Formula  Space group  Method  Magnetization M [μB/atom]
KBF2(OH)2  C2/c  r²SCAN+rVV10  0.0